{"compound": "triclinic barium magnesium tin selenide (BaMgSn₂Se₆)", "space_group": "P1", "method": "r2SCAN", "unit cell volume [Å³]": 310.2, "number of formula units Z": 1, "volume per atom [Å³]": 31.02}